{"formula": "orthorhombic Y₃Pd₂Al₉", "sg": "Immm", "xc": "r2SCAN", "Vzz(Pd) [×10²¹ V/m²]": -3.30, "ηQ(Pd)": 0.62, "magnitude of e²qQ/h at the Pd site [MHz]": 52.7, "highest nuclear quadrupole resonance frequency of palladium [MHz]": 14.8}
{"formula": "tetragonal BeCdGe₂P₄", "sg": "I4̄", "case": "Li substitutional on Be, in the growth regime where the defect forms most readily", "xc": "r²SCAN with HSE06 band edges", "E_form at the VBM (q = 0) [eV]": 1.03, "E_form at the VBM (q = -1) [eV]": 1.07}
{"formula": "tetragonal CsGa₃", "sg": "I4̄m2", "case": "mobile electrons", "xc": "HSE06 + SOC", "600 K Seebeck coefficient when doped to 1e+18 carriers per cubic centimeter [uV/K]": -99, "600 K Seebeck coefficient when doped to 1e+19 carriers per cubic centimeter [uV/K]": -334, "600 K Seebeck coefficient when doped to 1e+20 carriers per cubic centimeter [uV/K]": -175, "600 K Seebeck coefficient when doped to 1e+21 carriers per cubic centimeter [uV/K]": -66}
{"formula": "cubic Bi₄Mn₆O₁₉", "sg": "I23", "xc": "r²SCAN+U", "atomic volume [Å3/atom]": 11}
{"formula": "triclinic Ag₈In₈AsTe₇S₇At", "sg": "P1", "case": "spin polarisation off", "xc": "HSEsol", "atomic volume [Å3/atom]": 29}
{"formula": "hexagonal EuPt₄B", "sg": "P6/mmm", "xc": "r2SCAN", "ηQ(B)": 0.00}
{"formula": "orthorhombic Nb₄AuIn", "sg": "Cmmm", "xc": "r2SCAN", "Tc (μ* = 0.10) [K]": 1.4, "Tc (μ* = 0.16) [K]": 0.29}
{"formula": "monoclinic AgAuTeSe₃", "sg": "P2₁/m", "case": "N substitutional on Se, at (0.4, 0.25, 0.35), Wyckoff 2e, for the growth condition that minimizes the defect's E_f", "xc": "r²SCAN+rVV10 with HSE06 band edges", "E_form at the VBM (q = 0) [eV]": 3.44, "E_form at the VBM (q = -1) [eV]": 3.61}
{"formula": "alpha-quartz SiO₂", "case": "complex of Cu at an interstitial site and a Mg substitutional on Si", "xc": "r2SCAN", "remark": "the host may rearrange around Mg_Si–Cu_i(-3); Mg_Si–Cu_i(-3) may not be converged; Mg_Si–Cu_i can rearrange into a lower defect", "metastable (-2/-3) CTL above the VBM [eV]": 6.26}
{"formula": "orthorhombic Sr₄CuIn₃", "sg": "Pmm2", "xc": "r2SCAN", "11 component of the elastic stiffness tensor in Voigt notation [GPa]": 30.7, "12 component of the elastic stiffness tensor in Voigt notation [GPa]": 22.5, "13 component of the elastic stiffness tensor in Voigt notation [GPa]": 16.9, "22 component of the elastic stiffness tensor in Voigt notation [GPa]": 62.6, "23 component of the elastic stiffness tensor in Voigt notation [GPa]": 14.3, "33 component of the elastic stiffness tensor in Voigt notation [GPa]": 44.4}
{"formula": "MgAg2GeTe4", "sg": "I-42m", "case": "neutral Mg-on-Ge antisite, 32-atom cell", "xc": "HISS", "remark": "doubtful", "computed largest gap near EF [eV]": 0.676}
{"formula": "cubic HfGe", "sg": "Fm3̄m", "xc": "r2SCAN", "atomic volume [Å3/atom]": 20}